Calculated properties

intermetallic Sc2AuZn3 (Fmmm) / DFT (r2SCAN) / plasma frequency: 4.63 eV / root-mean-square Fermi velocity: 5.69 ×10⁵ m/s / product of resistivity and mean free path: 13.7 ×10⁻¹⁶ Ω m² / minimum plasma frequency: 3.81 eV / largest principal value of ωp: 5.90 eV / resistivity–mean free path product along the best axis: 8.68 ×10⁻¹⁶ Ω m²
intermetallic Ta2NbGa (P4/mmm) / DFT (r2SCAN) / plasma frequency: 4.15 eV / root-mean-square Fermi velocity: 5.30 ×10⁵ m/s / product of resistivity and mean free path: 16.3 ×10⁻¹⁶ Ω m² / minimum plasma frequency: 3.85 eV / largest principal value of ωp: 4.69 eV / resistivity–mean free path product along the best axis: 13.2 ×10⁻¹⁶ Ω m²
Sr3SnN (Pm-3m) / r²SCAN+rVV10 / plasma frequency: 2.46 eV / root-mean-square Fermi velocity: 2.95 ×10⁵ m/s / product of resistivity and mean free path: 26.7 ×10⁻¹⁶ Ω m² / spin polarization P of the electric current: -14 %
scandium cadmium carbide (Sc2Cd2C) (R-3m) / DFT (r2SCAN) / plasma frequency: 4.14 eV / root-mean-square Fermi velocity: 4.84 ×10⁵ m/s / product of resistivity and mean free path: 15.1 ×10⁻¹⁶ Ω m² / minimum plasma frequency: 3.38 eV / largest principal value of ωp: 4.47 eV / resistivity–mean free path product along the best axis: 13.6 ×10⁻¹⁶ Ω m²
Ca3Ni4In2 (C2/m) / DFT (r2SCAN) / plasma frequency: 4.03 eV / root-mean-square Fermi velocity: 4.34 ×10⁵ m/s / product of resistivity and mean free path: 14.2 ×10⁻¹⁶ Ω m² / minimum plasma frequency: 2.63 eV / largest principal value of ωp: 5.20 eV / resistivity–mean free path product along the best axis: 9.22 ×10⁻¹⁶ Ω m²
yttrium gallium antimonide (Y6GaSb2) (P-62m) / r²SCAN+rVV10 / plasma frequency: 1.68 eV / root-mean-square Fermi velocity: 1.89 ×10⁵ m/s / product of resistivity and mean free path: 40.4 ×10⁻¹⁶ Ω m² / minimum plasma frequency: 1.21 eV / largest principal value of ωp: 2.35 eV / resistivity–mean free path product along the best axis: 23.9 ×10⁻¹⁶ Ω m²
intermetallic Ni2Ga (P-3m1) / DFT (r2SCAN) / plasma frequency: 4.67 eV / root-mean-square Fermi velocity: 4.70 ×10⁵ m/s / product of resistivity and mean free path: 11.0 ×10⁻¹⁶ Ω m² / minimum plasma frequency: 3.48 eV / largest principal value of ωp: 5.16 eV / resistivity–mean free path product along the best axis: 9.11 ×10⁻¹⁶ Ω m²
intermetallic Mg6NiPd5 (Cmmm) / DFT (r2SCAN) / plasma frequency: 6.36 eV / root-mean-square Fermi velocity: 8.45 ×10⁵ m/s / product of resistivity and mean free path: 11.8 ×10⁻¹⁶ Ω m² / minimum plasma frequency: 5.66 eV / largest principal value of ωp: 7.48 eV / resistivity–mean free path product along the best axis: 9.21 ×10⁻¹⁶ Ω m²
intermetallic Ba2Zn4GaAl3 (P-4m2) / DFT (r2SCAN) / plasma frequency: 5.19 eV / root-mean-square Fermi velocity: 7.36 ×10⁵ m/s / product of resistivity and mean free path: 13.9 ×10⁻¹⁶ Ω m² / minimum plasma frequency: 4.44 eV / largest principal value of ωp: 5.53 eV / resistivity–mean free path product along the best axis: 12.1 ×10⁻¹⁶ Ω m²
intermetallic Sc4RhZn3 (Pmmm) / DFT (r2SCAN) / plasma frequency: 4.31 eV / root-mean-square Fermi velocity: 4.34 ×10⁵ m/s / product of resistivity and mean free path: 12.2 ×10⁻¹⁶ Ω m² / minimum plasma frequency: 3.72 eV / largest principal value of ωp: 4.90 eV / resistivity–mean free path product along the best axis: 10.1 ×10⁻¹⁶ Ω m²
intermetallic NiAl2 (I4/mcm) / DFT (r2SCAN) / plasma frequency: 6.73 eV / root-mean-square Fermi velocity: 8.22 ×10⁵ m/s / product of resistivity and mean free path: 9.69 ×10⁻¹⁶ Ω m² / minimum plasma frequency: 5.19 eV / largest principal value of ωp: 7.37 eV / resistivity–mean free path product along the best axis: 8.17 ×10⁻¹⁶ Ω m²
magnesium tantalum boride (MgTa2B6) (P6/mmm) / DFT (r2SCAN) / plasma frequency: 4.67 eV / root-mean-square Fermi velocity: 7.25 ×10⁵ m/s / product of resistivity and mean free path: 17.3 ×10⁻¹⁶ Ω m² / minimum plasma frequency: 3.83 eV / largest principal value of ωp: 5.04 eV / resistivity–mean free path product along the best axis: 15.3 ×10⁻¹⁶ Ω m²
intermetallic Pd2PtBi (P4/mmm) / DFT (r2SCAN) / plasma frequency: 4.63 eV / root-mean-square Fermi velocity: 3.99 ×10⁵ m/s / product of resistivity and mean free path: 10.7 ×10⁻¹⁶ Ω m² / minimum plasma frequency: 4.14 eV / largest principal value of ωp: 4.85 eV / resistivity–mean free path product along the best axis: 10.3 ×10⁻¹⁶ Ω m²
silver tin selenide (AgSnSe) (P21/c) / r²SCAN+rVV10 / plasma frequency: 2.95 eV / root-mean-square Fermi velocity: 7.21 ×10⁵ m/s / product of resistivity and mean free path: 42.3 ×10⁻¹⁶ Ω m² / minimum plasma frequency: 1.34 eV / largest principal value of ωp: 4.23 eV / resistivity–mean free path product along the best axis: 21.4 ×10⁻¹⁶ Ω m²
nickel platinum germanide (Ni2Pt6Ge) (C2/m) / DFT (r2SCAN) / plasma frequency: 3.78 eV / root-mean-square Fermi velocity: 3.24 ×10⁵ m/s / product of resistivity and mean free path: 13.1 ×10⁻¹⁶ Ω m² / minimum plasma frequency: 3.46 eV / largest principal value of ωp: 4.19 eV / resistivity–mean free path product along the best axis: 11.5 ×10⁻¹⁶ Ω m²
FeCoIr2Be2Si2 (P-4m2) / DFT (r2SCAN) / plasma frequency: 5.21 eV / root-mean-square Fermi velocity: 8.16 ×10⁵ m/s / product of resistivity and mean free path: 15.3 ×10⁻¹⁶ Ω m² / minimum plasma frequency: 5.09 eV / largest principal value of ωp: 5.27 eV / resistivity–mean free path product along the best axis: 15.0 ×10⁻¹⁶ Ω m²
marcasite-type ruthenium dinitride / DFT (r2SCAN) / plasma frequency: 3.97 eV / root-mean-square Fermi velocity: 3.96 ×10⁵ m/s / product of resistivity and mean free path: 13.9 ×10⁻¹⁶ Ω m² / minimum plasma frequency: 3.33 eV / largest principal value of ωp: 4.66 eV / resistivity–mean free path product along the best axis: 12.2 ×10⁻¹⁶ Ω m²
intermetallic CaMg4Ag2 (Cmmm) / DFT (r2SCAN) / plasma frequency: 6.53 eV / root-mean-square Fermi velocity: 9.34 ×10⁵ m/s / product of resistivity and mean free path: 11.3 ×10⁻¹⁶ Ω m² / minimum plasma frequency: 6.06 eV / largest principal value of ωp: 6.78 eV / resistivity–mean free path product along the best axis: 10.3 ×10⁻¹⁶ Ω m²
Ca2Ir4Ge3Si (P-4m2) / DFT (r2SCAN) / plasma frequency: 4.09 eV / root-mean-square Fermi velocity: 5.37 ×10⁵ m/s / product of resistivity and mean free path: 17.0 ×10⁻¹⁶ Ω m² / minimum plasma frequency: 2.07 eV / largest principal value of ωp: 4.79 eV / resistivity–mean free path product along the best axis: 12.8 ×10⁻¹⁶ Ω m²
intermetallic Sc4AgAl3 (Pmmm) / DFT (r2SCAN) / plasma frequency: 3.30 eV / root-mean-square Fermi velocity: 3.43 ×10⁵ m/s / product of resistivity and mean free path: 17.9 ×10⁻¹⁶ Ω m² / minimum plasma frequency: 2.82 eV / largest principal value of ωp: 3.79 eV / resistivity–mean free path product along the best axis: 15.1 ×10⁻¹⁶ Ω m²
tantalum vanadium boride (Ta2V3B6) (Cmmm) / DFT (r2SCAN) / plasma frequency: 4.15 eV / root-mean-square Fermi velocity: 4.37 ×10⁵ m/s / product of resistivity and mean free path: 13.3 ×10⁻¹⁶ Ω m² / minimum plasma frequency: 3.71 eV / largest principal value of ωp: 4.35 eV / resistivity–mean free path product along the best axis: 11.3 ×10⁻¹⁶ Ω m²
intermetallic ScMg2Rh (P4mm) / DFT (r2SCAN) / plasma frequency: 4.24 eV / root-mean-square Fermi velocity: 5.44 ×10⁵ m/s / product of resistivity and mean free path: 15.9 ×10⁻¹⁶ Ω m² / minimum plasma frequency: 3.77 eV / largest principal value of ωp: 5.05 eV / resistivity–mean free path product along the best axis: 11.5 ×10⁻¹⁶ Ω m²
tantalum tungsten sulfide (Ta3WS8) (Imm2) / r²SCAN+rVV10 / plasma frequency: 1.44 eV / root-mean-square Fermi velocity: 2.84 ×10⁵ m/s / product of resistivity and mean free path: 71.3 ×10⁻¹⁶ Ω m² / minimum plasma frequency: 0.17 eV / largest principal value of ωp: 1.95 eV / resistivity–mean free path product along the best axis: 38.5 ×10⁻¹⁶ Ω m²
L12 MgAl3 / DFT (r2SCAN) / plasma frequency: 9.84 eV / root-mean-square Fermi velocity: 13.7 ×10⁵ m/s / product of resistivity and mean free path: 7.22 ×10⁻¹⁶ Ω m²